r2SCAN gives Hf2CrC3 (P63/mmc) an E_form of -0.6 eV atom⁻¹. HSE06+D3 gives sodium beta-alumina (P63/mmc) an E_form of -3.1 eV atom⁻¹.